First-principles data

* Co3Se4 (C2/m): DFT (PBEsol) unit-cell volume 214.2 Å³, number of formula units Z 2